Computed values

r2SCAN meta-GGA gives Be<sub>3</sub>V<sub>2</sub>O<sub>8</sub> (R3) a D<sub>calc</sub> of 3.08 g/cc and a crystal binding energy relative to isolated atoms of 6.02 eV per atom.
HSE06 hybrid DFT gives KSmSe<sub>2</sub> (R-3m) (remark: 4f levels left out) a theoretical bandgap of 2.64 eV.
HSE06 hybrid DFT gives pyrite-type ZnSe<sub>2</sub> (Pa-3) a theoretical lowest direct bandgap of 2.00 eV.
r2SCAN meta-GGA gives Mg3Ir4Si (I4/mmm) a density of states at the Fermi energy including spin-orbit interaction of 0.29 per eV per atom and a cohesive energy with SOC of 4.93 eV per atom.
r2SCAN meta-GGA predicts that RuRhZnSi (F-43m) has a minimum Rh–Zn interatomic distance of 2.55 Å, a minimum Ru–Si interatomic distance of 2.55 Å and a minimum Ru–Zn interatomic distance of 2.55 Å.
DD-r2SCANH with spin-orbit coupling predicts that cubic GaN has a theoretical bandgap of 3.47 eV. In the lab, it shows a band gap of 3.3 eV (zincblende, 0 K, direct).
r2SCAN meta-GGA gives TaVSi<sub>4</sub> (P2) a ΔE<sub>f</sub> of -0.44 eV per atom.
HSE06 with spin–orbit coupling gives electrons in the conduction band of Mg<sub>2</sub>CdTe<sub>3</sub> (Cc) a S at carrier concentration 1e+18 cm⁻³ and T = 900 K of -413 μV/K, a S at carrier concentration 1e+19 cm⁻³ and T = 900 K of -223 μV/K and a S at carrier concentration 1e+20 cm⁻³ and T = 900 K of -86 μV/K.
r2SCAN meta-GGA predicts that KTaMoO<sub>6</sub> (P3) has a V<sub>zz</sub> at the K nucleus of -0.91 ×10²¹ V/m², a (V<sub>xx</sub> − V<sub>yy</sub>)/V<sub>zz</sub> at the K site of 0.00, a K quadrupolar coupling magnitude of 1.33 MHz, a highest nuclear quadrupole resonance frequency of potassium of 0.666 MHz, a V<sub>zz</sub> at the Ta nucleus of 15.4 ×10²¹ V/m² and a (V<sub>xx</sub> − V<sub>yy</sub>)/V<sub>zz</sub> at the Ta site of 0.00.
r2SCAN+rVV10 predicts that a configurationally random alloy of As<sub>2</sub>S<sub>2.688</sub>Se<sub>0.312</sub> (P2<sub>1</sub>/c) has an average volume per atom of 23.9 A^3/atom.
DFT (PBEsol) predicts that Cu<sub>2</sub>SiSe<sub>3</sub> (Imm2) (at 1 GPa) has a lowest Γ-point phonon frequency excluding acoustic modes (imaginary reported as negative) of 49.98 cm⁻¹.
r2SCAN+rVV10 with HSE06 band edges gives Re<sub>Mo</sub> in MoSeS (P-3m1) a PL FWHM (300 K, hole capture, initial charge 0) of 0.19 eV.
r2SCAN+rVV10 predicts that Fr<sub>2</sub>AgAsBr<sub>6</sub> (Fm-3m) has an energy above the convex hull of 0.0 meV atom⁻¹, a D<sub>calc</sub> of 5.66 g/cc and an E<sub>form</sub> (SOC) of -1.138 eV per atom.
r2SCAN+U gives V<sub>3</sub>O<sub>7</sub> (C2/c) an incompressibility of 83 GPa.
r2SCAN meta-GGA predicts that Zn<sub>3</sub>BeO<sub>4</sub> (Pmn2<sub>1</sub>) has a P<sub>s</sub> of 94.7 μC/cm2, an upper-bound estimate of the polarization reversal barrier E<sub>b</sub> of 136 meV atom⁻¹, a polar well depth ΔE per atom (upper bound) of 136 meV atom⁻¹, an ideal polarisation reversal field (upper limit) of 35.0 MV/cm and a total-energy difference E(nonpolar reference) − E(polar) of 136 meV atom⁻¹.
r2SCAN with HSE06 band edges predicts that H<sub>i</sub> in BaAs<sub>2</sub>O<sub>6</sub> (C2/c) (in the growth that favours it most) has an E<sub>form</sub> at the VBM (q = +1) of -2.15 eV, an E<sub>form</sub> at the VBM (q = 0) of 1.59 eV and an E<sub>form</sub> at the VBM (q = -1) of 4.63 eV.
r2SCAN meta-GGA gives Zr3GaO (Cmcm) an average on-site force constant of Zr of 169 N/m, an average on-site force constant of Ga of 139 N/m and an average on-site force constant of O of 139 N/m.
r2SCAN shifted to the HSE06 gap gives rhombohedral NdAl3(BO3)4 a long-wavelength refractive index of 1.73, an optical permittivity ε<sub>opt</sub> of 2.99, a RI at 589 nm of 1.74, a long-wavelength Δn of 0.058, a double refraction for 589 nm light of 0.060 and an Abbe number V<sub>d</sub> of 76. Measurements on NdAl3(BO3)4 (R32) find a refractive index of 1.72 (huntite, along c).
r2SCAN meta-GGA predicts that La<sub>3</sub>RhIn<sub>5</sub> (P-62m) has an incompressibility of 64 GPa.
r2SCAN meta-GGA gives Zr3NiIr2ZnIn2 (Amm2) a R(450 nm) of 52 %, a R(550 nm) of 55 %, a R(633 nm) of 54 % and a R(650 nm) of 54 %.
r2SCAN meta-GGA predicts that Ba<sub>7</sub>Bi<sub>3</sub>O<sub>2</sub> (I4/mmm) has a {001} Wulff area fraction of 29.4 %.
HSE06 hybrid DFT gives the C<sub>i</sub>–S<sub>C</sub> complex in diamond (C) a binding energy (S<sub>C</sub><sup>2+</sup> + C<sub>i</sub><sup>0</sup> → (S<sub>C</sub>–C<sub>i</sub>)<sup>2+</sup>, energy cost of separating the pair) of 1.03 eV and a binding energy (S<sub>C</sub><sup>1+</sup> + C<sub>i</sub><sup>0</sup> → (S<sub>C</sub>–C<sub>i</sub>)<sup>1+</sup>, energy cost of separating the pair) of 2.98 eV.
r2SCAN meta-GGA gives Hf<sub>2</sub>MnFe<sub>3</sub> (P6<sub>3</sub>/mmc) a site-projected magnetic moment of Hf of -0.64 Bohr magnetons, a site-projected magnetic moment of Mn of 2.76 Bohr magnetons and a site-projected magnetic moment of Fe of 2.37 Bohr magnetons.
WC gives cubic CaTiO<sub>3</sub> (Pm-3m) a theoretical direct band gap of 2.341 eV. As measured, CaTiO3 (orthorhombic perovskite, Pnma) has a smallest direct gap of 3.5 eV (Gamma-Gamma, approximate).